| compound | space group | method | result |
|---|---|---|---|
| CaIr2O5 | P-1, No. 2 | DFT-r2SCAN | unit cell volume 210.6 Å³; number of formula units Z 2 |
| Ba2FeRuO6 | Fm-3m, No. 225 | r²SCAN+U | cell volume 516.8 Å³; number of formula units Z 4 |
| Hf2Ni2AlAs | I-42d, No. 122 | DFT-r2SCAN | volume of the unit cell 400.5 Å³; number of formula units Z 4 |
| TbPO4 | I41/amd | vdW-DF-cx | cell volume (Z = 4) 289.4 Å³ |
| PdB | I41/amd, No. 141 | r²SCAN+SOC | volume of the unit cell (Z = 8) 168.9 Å³ |
| SrCaSn3O8 | Cm, No. 8 | DFT-HSE06 | volume of the unit cell 373.4 Å³; number of formula units Z 2 |
| Li3BiBrCl5 | P1 | DFT-PBEsol | unit-cell volume (10 atoms) 223.2 Å³; volume per atom 22.32 Å³ |
| YScAg2 | P4/mmm, No. 123 | DFT-r2SCAN | unit cell volume (4 atoms) 87.28 Å³; volume per atom 21.82 Å³ |
| LiAg3S2 | Pccm, No. 49 | r²SCAN+rVV10 | unit-cell volume (12 atoms) 255.2 Å³ |
| TiRh8 | I4/mmm | DFT-r2SCAN | cell volume V 249.5 Å³; number of atoms in the cell 18 |
| Nb2PtAl3 | P63/mmc | MACE-MPA-0 (machine-learned potential) | unit-cell volume 190.9 Å³; number of atoms in the cell 12; volume per atom 15.91 Å³ |
| Ba2GaSe4 | P21/c, No. 14 | DFT-HSE06 | unit cell volume (Z = 8) 1746 Å³ |
| LaCuGeN | P4/nmm | DFT-r2SCAN | cell volume V (Z = 2) 132.5 Å³ |
| MoCr4Mg | F-43m | DFT (LDA) | volume of the unit cell 300.4 Å³; number of atoms in the cell 24 |
| BeCd2Te3 | Cmc21, No. 36 | DFT (LDA) | volume of the conventional unit cell (24 atoms) 678.3 Å³; volume per atom 28.26 Å³ |
| Ta2IrO6 | P-3m1, No. 164 | DFT-HSE06 | unit cell volume (Z = 1) 92.64 Å³; volume per atom 10.29 Å³ |